According to r2SCAN, Gd2W2O9 (P21/c) has a formation energy of -2.98 eV per atom. Experiment gives Gd2W2O9 (P21/c) a formation enthalpy of -3795 kJ/mol (298 K).

At the r2SCAN level, orthorhombic Pd₃AuIn (Cmcm) shows a formation energy of -0.33 eV per atom.

According to r2SCAN, orthorhombic FeCo₃Ni₄ (Amm2) has a formation energy of -0.06 eV per atom.

At the LAK level, Si2Te3 (P-31m) (remark: doubtful: it includes the strain energy of another functional's geometry) shows a formation energy of 0.14 eV per atom. When Si2Te3 (P-31c) is measured, the formation enthalpy is -18.3 kcal/mol (mass spectrometry of vapour).

At the r2SCAN level, rhombohedral Zr₂IrAl₃ (R3̄m) shows a formation energy of -0.83 eV per atom.

At the r2SCAN+rVV10 level, tetragonal Li₂BeBr₄ (I4̄2m) shows a formation energy of -1.45 eV per atom.

At the rVV10 level, rhombohedral VSn₂Se₆ (R3̄) (remark: not the ground state; doubtful) shows a formation energy of -0.38 eV per atom.

According to r2SCAN, monoclinic Ca₂LaIrO₆ (P2₁/c) has a formation energy of -2.50 eV per atom.

At the r2SCAN+rVV10 level, triclinic Cu₃Cd₆In₃Sn₂S₁₄ (P1) shows a formation energy of -0.65 eV per atom.

According to r2SCAN, low-temperature La₂WO₆ has a formation energy of -3.27 eV per atom. In experiments on La2WO6 (phase not stated), the formation enthalpy is -2807 kJ/mol.

At the r2SCAN level, Ti2InB6 (R-3m) shows a formation energy of -0.41 eV per atom.

According to r2SCAN+rVV10, V3O2Te4 (C2/m) has a formation energy of -1.10 eV per atom.